DFT results

- ZnInGaO₄ (space group Cmcm), substitutional Mg on the Ga site: r2SCAN with HSE06 band edges (remark: further charges may be stable) no. of unpaired e⁻ (charge 0) 1, no. of unpaired e⁻ (charge -1) 0.00
- ScZr₂As (space group Cmcm), substitutional P on the As site, 1 in 6: DFT (PBEsol) mean density of states in a window of roughly ±0.4 eV centred on EF 0.885 states/eV per atom
- Sc₁₅Ru₁₆N₁₅ (space group P3), no spin: r2SCAN meta-GGA ρ 7.31 g cm⁻³, atomisation energy per atom 6.29 eV atom⁻¹, total DOS at the Fermi energy 0.457 per eV per atom
- LiHgPu₂O₈ (space group Cmmm): r2SCAN+U per-atom electron population of the occupied O(2p) states 4.5, mean energy of the filled oxygen 2p states measured from the valence band edge -2.71 eV
- Sr2Sb (space group I4/mmm): r2SCAN+rVV10 E_form -1.06 eV atom⁻¹
- NiV₃(PO₄)₄ (space group Pm): r2SCAN+U rate of change of the band gap with pressure -0.5 meV/GPa, calculated band gap volume deformation potential 0.04 eV, calculated aV (lowest direct gap) -0.16 eV, fractional change in magnetic moment per fractional change in volume 0.08, modulus of hydrostatic compression 71.7 GPa
- BaSr(SeO₄)₂ (space group R3̄), p-type conduction: HSE06 + SOC (remark: The holes are so heavy that they may hop rather than move in bands, which the calculation assumes) S (600 K, doping 1e+18 cm⁻³) 840 μV/K, S (600 K, doping 1e+19 cm⁻³) 641 μV/K, S (600 K, doping 1e+20 cm⁻³) 443 μV/K, S (600 K, doping 1e+21 cm⁻³) 248 μV/K
- Hf₂CuSb₃ (space group P4̄m2): r2SCAN meta-GGA DOS(EF) (with SOC) 0.55 per eV per atom